Compound, Space group, Method, Result
Br6TeTl2, "Fm-3m, #225", r2SCAN+rVV10, unit cell volume 1168 Å³; number of atoms in the cell 36; volume per atom 32.45 Å³
tetraberyllium boride, "P4/nmm, #129", PBE, unit cell volume 78.50 Å³; number of atoms in the cell 10
α-titanium, -, MEAM (force field), unit cell volume 35.22 Å³; number of atoms in the cell 2; volume per atom 17.61 Å³
AlCaGa, "P-6m2, #187", r2SCAN, unit cell volume (Z = 1) 68.34 Å³